{"compound": "La-Pd-Al-Sn compound La2Pd3Al4Sn", "space_group": "No. 115", "system": "119Sn Mössbauer spectrum", "method": "r²SCAN", "Sn isomer shift relative to CaSnO3 or SnO2 [mm/s]": 1.73, "tin quadrupole splitting Δ [mm/s]": 1.10, "electric field gradient V_zz at Sn [×10²¹ V/m²]": -13.3, "Sn quadrupolar asymmetry parameter η_Q": 0.00}
{"compound": "CaYbAsBr", "space_group": "No. 160", "method": "r2SCAN+rVV10", "real part of the dielectric constant at a wavelength of 633 nm": 6.4, "optical dielectric constant (imaginary part, 633 nm)": 1.4}
{"compound": "LuCoC2", "space_group": "Amm2", "method": "vdW-DF2", "site-resolved spin magnetic moment of Co [μ_B]": 0.00}
{"compound": "ZnNpF6", "space_group": "Fm-3m", "system": "237Np Mössbauer spectrum", "method": "r²SCAN", "isomer shift at Np nuclei (NpAl2 standard) [mm/s]": -5, "quadrupole coupling eQV_zz at the Np site [mm/s]": 0.00}
{"compound": "zirconium niobium nitride (Zr5NbN6)", "space_group": "No. 187", "method": "SevenNet-l3i5 (machine-learned potential)", "E_f [eV/atom]": -1.57}
{"compound": "Hf-Rh-Zn compound HfRhZn", "space_group": "No. 63", "method": "r²SCAN", "bulk elastic modulus [GPa]": 166}
{"compound": "magnesium vanadium oxide (MgV2O6)", "space_group": "No. 15", "system": "temperature: 300 K", "method": "r²SCAN", "percentage ratio of third-order to harmonic forces under classical thermal sampling": 16, "four-phonon share of heat-carrying phonon scattering in per cent": 24, "percentage of lattice thermal conductivity from wave-like tunnelling": 14}
{"compound": "(0 0 1) PdSeS surface", "space_group": "No. 19", "method": "r2SCAN+rVV10", "E_surf [J m-2]": 0.24}
{"compound": "Tm-Pd-Sn compound TmPdSn", "space_group": "No. 62", "method": "r²SCAN", "average partial charge on thulium by Bader partitioning [e]": 1.64, "average partial charge on palladium by Bader partitioning [e]": -1.23, "average partial charge on tin by Bader partitioning [e]": -0.41}
{"compound": "hafnium titanium copper nitride (HfTi2CuN)", "space_group": "No. 123", "method": "r²SCAN", "E_f [eV/atom]": -0.85}
{"compound": "holmium hydride (HoH2)", "space_group": "No. 225", "method": "r²SCAN", "abs. cross section per particle volume (small sphere in water, 400–700 nm) [μm²/μm³]": 8.0, "abs. cross section per particle volume (small sphere in water, 700–1350 nm) [μm²/μm³]": 33}
{"compound": "bismuth vanadium oxide (Bi4V2O11)", "space_group": "No. 1", "method": "r2SCAN+rVV10", "C44 [GPa]": 20.5, "C55 [GPa]": 17.5, "C66 [GPa]": 16.1, "C14 [GPa]": 4.3, "C15 [GPa]": -3.4, "C16 [GPa]": -2.5}